Calculated properties

| crystal | space group | case | method | remark | result |
|---|---|---|---|---|---|
| Mg3Hf2ZrPd6 | Immm | - | rev-vdW-DF2 | - | density of states within about 0.4 eV of the Fermi level 0.617 states/eV per atom |
| Hf₂CSn | R-3m | neutral hafnium self-interstitial (Hfᵢ), 28-atom simulation cell | r²SCAN | - | density of states within about 0.4 eV of the Fermi level 0.422 states/eV per atom |
| VPd3 | Pm-3m | La substituting for V, 1 in 8 | r2SCAN+rVV10 | - | density of states within about 0.4 eV of the Fermi level 0.781 states/eV per atom; spin polarisation near the Fermi level 57.85 %; largest spin moment on one atom 1.745 μB |
| RuI₃ | P6₃/mcm | iron at the ruthenium position (FeRu), site fraction 1/6 | r2SCAN+rVV10 | doubtful: the cells may be in different spin or electronic states, so their differences needn't come from the stated change | density of states within about 0.4 eV of the Fermi level 0.633 states/eV per atom |
| InGaNAs | P3m1 | - | GGA-PBEsol | - | density of states within about 0.4 eV of the Fermi level 0.097 states/eV per atom |
| TaNb3W4 | Pmmm | Mo substituting for W (next to 8 Nb), 12.5% Mo | GGA-PBEsol | - | density of states within about 0.4 eV of the Fermi level 0.673 states/eV per atom |
| Ga₄N₃P | R3m | neutral vacancy on the phosphorus sublattice (VP), 32-atom simulation cell | HSE | - | density of states within about 0.4 eV of the Fermi level 0.102 states/eV per atom |
| Hf₆Ge₂N | P-31m | - | HSE | - | density of states within about 0.4 eV of the Fermi level 0.538 states/eV per atom |
| CaAg₂ZnF₈ | C2/m | neutral interstitial copper (Cuᵢ), 24-atom simulation cell | r2SCAN+D3(BJ) | - | density of states within about 0.4 eV of the Fermi level 0.236 states/eV per atom; spin polarisation near the Fermi level -70.38 %; net spin moment of the cell 3 μB; largest spin moment on one atom 0.765 μB |
| VNi | P4/nmm | - | r2SCAN+rVV10 | - | density of states within about 0.4 eV of the Fermi level 0.856 states/eV per atom |
| Fe₄Co₃Ni | Pmmm | - | BEEF-vdW | - | density of states within about 0.4 eV of the Fermi level 0.954 states/eV per atom; spin polarisation near the Fermi level -71.51 %; largest spin moment on one atom 2.717 μB |
| Pd₉Cu₂Zn | P4/mmm | - | SOGGA | - | density of states within about 0.4 eV of the Fermi level 0.938 states/eV per atom |